According to HSE06 hybrid DFT, cerium gallate (space group R-3c) has a cell volume V (hexagonal axes) of 348.0 Å³ and a number of atoms in the cell of 30.
At the MACE-MPA-0+D3(BJ) (machine-learned potential) level, high tridymite (silicon dioxide) shows a cell volume V (Z = 4) of 206.1 Å³.
At the r2SCAN meta-GGA level, Y<sub>2</sub>Ru<sub>3</sub>Ni (space group R-3m) shows a cell volume V (hexagonal axes, 18 atoms) of 306.6 Å³.
At the r2SCAN+rVV10 level, Sr<sub>6</sub>As<sub>2</sub>PS (space group P2<sub>1</sub>/c) shows a cell volume V of 654.8 Å³ and a number of atoms in the cell of 20.
According to optB88-vdW, Li2MgGeSe3S (space group P1) has a cell volume V of 193.5 Å³ and a number of atoms in the cell of 8.
According to r2SCAN+rVV10, C<sub>10</sub>H<sub>11</sub>ClO<sub>2</sub> (space group P-1) has a cell volume V (Z = 2) of 439.2 Å³ and a volume per atom of 9.150 Å³.
According to PET-OMat-S (machine-learned potential), Ta<sub>7</sub>Si (space group I4/mmm) has a cell volume V (Z = 2) of 283.3 Å³.
According to r2SCAN meta-GGA, body-centered cubic gold has a cell volume V (2 atoms) of 35.34 Å³.
At the DFT (PBEsol) level, Ni<sub>5</sub>Pb (space group R32) shows a cell volume V (hexagonal axes, 18 atoms) of 220.3 Å³.
According to GFN1-xTB (tight binding), ordered GaP<sub>0.75</sub>As<sub>0.25</sub> (space group Pmm2) has a cell volume V of 182.7 Å³ and a number of atoms in the cell of 8.
According to r2SCAN+rVV10, Cs<sub>3</sub>Ce<sub>2</sub>AgS<sub>6</sub> (space group C2/m) has a cell volume V (Z = 2) of 698.6 Å³.
At the r2SCAN meta-GGA level, sodium germanate (space group Cmc2<sub>1</sub>) shows a cell volume V of 328.9 Å³ and a number of formula units Z of 4.